Compound & Space group & Theory & Result \\
\hline
Zr$_4$N$_3$ & C2/m, monoclinic & r²SCAN & average net Bader charge per Zr atom 1.43 e; average net Bader charge per N atom -1.91 e \\
CsRb$_2$AuO & P4/mmm, tetragonal & r2SCAN+rVV10 & average net Bader charge per Cs atom 0.74 e; average net Bader charge per Rb atom 0.78 e; average net Bader charge per Au atom -0.81 e; average net Bader charge per O atom -1.48 e \\
CaLa3Ag2 & Pmc21 & r²SCAN & average net Bader charge per Ca atom 1.25 e; average net Bader charge per La atom 0.92 e; average net Bader charge per Ag atom -2.01 e \\
FeNi$_5$ & C2/m, monoclinic & r²SCAN & average net Bader charge per Fe atom 0.49 e; average net Bader charge per Ni atom -0.10 e \\
C16H14Cl2N2O2 & P-1 & r2SCAN+rVV10 & average net Bader charge per C atom 0.16 e; average net Bader charge per H atom 0.15 e; average net Bader charge per O atom -1.22 e; average net Bader charge per N atom -0.86 e; average net Bader charge per Cl atom -0.27 e \\
TbSF & P4/nmm, tetragonal & r²SCAN & average net Bader charge per Tb atom 2.11 e; average net Bader charge per S atom -1.27 e; average net Bader charge per F atom -0.84 e \\
LiC$_3$O$_3$N$_3$H$_3$Cl & R3m, rhombohedral & r2SCAN+rVV10 & average net Bader charge per Li atom 0.91 e; average net Bader charge per C atom 2.05 e; average net Bader charge per O atom -1.29 e; average net Bader charge per N atom -1.33 e; average net Bader charge per H atom 0.52 e; average net Bader charge per Cl atom -0.77 e \\
Pt$_2$As$_2$O$_7$ & Fd$\bar{3}$m, cubic & r²SCAN & average net Bader charge per Pt atom 1.68 e; average net Bader charge per As atom 1.66 e; average net Bader charge per O atom -0.96 e \\
NASICON-type BaTi$_4$(PO$_4$)$_6$ & - & r²SCAN & average net Bader charge per Ba atom 1.70 e; average net Bader charge per Ti atom 2.47 e; average net Bader charge per P atom 3.91 e; average net Bader charge per O atom -1.46 e \\
La2Ir2Zn & C2/c & r²SCAN & average net Bader charge per La atom 1.39 e; average net Bader charge per Ir atom -1.38 e; average net Bader charge per Zn atom -0.02 e \\
BaNi$_2$S$_4$ & P2$_1$/m, monoclinic & r²SCAN & average net Bader charge per Ba atom 1.50 e; average net Bader charge per Ni atom 0.53 e; average net Bader charge per S atom -0.64 e \\
La4RhAsTe2 & P2/m & r2SCAN+rVV10 & average net Bader charge per La atom 1.55 e; average net Bader charge per Rh atom -1.84 e; average net Bader charge per As atom -1.74 e; average net Bader charge per Te atom -1.30 e \\